Computed values

## SrRuGe3 [I4mm, No. 107]
r2SCAN results
absolute value of the nuclear quadrupole coupling constant of ruthenium: 36.8 MHz
position of the highest-frequency peak in the ruthenium NQR spectrum: 11.0 MHz

## γ-diindium triselenide [P6_1, No. 169]
AMSET without the carriers' screening of phonons (r²SCAN's bands fitted to HSE06's, with spin-orbit coupling) results
electron mobility at 600 K (AMSET): 88 cm²/Vs
n-type PF_max at 600 K calculated with AMSET: 4.1 μW/(cm K²)
thermoelectric power from AMSET for 10¹⁹ electrons/cm³ at 600 K: -175 μV K⁻¹
zT_max (n-type, 600 K, assumed κ_lat): 0.19
AMSET electron mobility along the second-best axis at 600 K: 93 cm²/Vs
1/τ_POP (electrons, pure crystal, 600 K): 113.0 per ps

## bismuth oxytelluride (Bi2O2Te) [I4/mmm, No. 139], (103) surface plane, outermost layer O, subsurface Bi
r2SCAN results
scalar surface stress ½ Tr f (positive if tensile): -0.3 N/m

## LiFeMoO4Cl [P21/m]
r²SCAN+U results
44 component of the elastic stiffness tensor in Voigt notation: 16.1 GPa
55 component of the elastic stiffness tensor in Voigt notation: 21.5 GPa
66 component of the elastic stiffness tensor in Voigt notation: 22.2 GPa
15 component of the elastic stiffness tensor in Voigt notation: 3.0 GPa
25 component of the elastic stiffness tensor in Voigt notation: 6.9 GPa
35 component of the elastic stiffness tensor in Voigt notation: 4.9 GPa

## NbSiAs [P4/nmm, No. 129], -3% biaxial strain in the (110) plane
r2SCAN results
electron-phonon interaction constant lambda: 0.181
electronic mean free path at T = 300 K: 13.86 nm

## TiPtCuGa [F-43m, No. 216]
r2SCAN results
titanium 3d density of states at the Fermi energy per eV per titanium atom: 0.69
platinum 5d density of states at the Fermi energy per eV per platinum atom: 0.15
copper 3d density of states at the Fermi energy per eV per copper atom: 0.12
gallium 4s density of states at the Fermi energy per eV per gallium atom: 0.007
gallium 4p density of states at the Fermi energy per eV per gallium atom: 0.14

## Ba3YFe2O9 [P-3m1]
r²SCAN+U results
worst-axis ρ_0λ: 44.6 ×10⁻¹⁶ Ω m²
spin polarization P of the electric current: 100 %

## Sc3IrC4 [Immm, No. 71]
r2SCAN results
worst-axis ρ_0λ: 75.4 ×10⁻¹⁶ Ω m²

## InAsSe [Cmcm], (170) surface
r²SCAN+rVV10 results
work function Φ: 5.41 eV

## WRh3/AlGaN2(10-10) metal-semiconductor junction
r²SCAN with HSE06 band edges results
remark: this method failed its lab check
Φ_Bn: 2.21 eV
Φ_Bp: 1.98 eV

## calcio-olivine (C2S), Ca monovacancy, site 4a at 0 0 0, in the growth that favours it most
r²SCAN with HSE06 band edges results
remark: further charges may be stable
energy of formation for net charge -1 with the electron chemical potential at the VBM: 4.91 eV
energy of formation for net charge -2 with the electron chemical potential at the VBM: 7.31 eV

## tin(II) oxide carbodiimide (Sn2O(CN2)) [Pccn, No. 56], N interstitial, in equilibrium with the phases into which the crystal would decompose
r²SCAN with HSE06 band edges results
energy of formation for net charge -1 with the electron chemical potential at the VBM: 3.03 eV
energy of formation for net charge -3 with the electron chemical potential at the VBM: 4.91 eV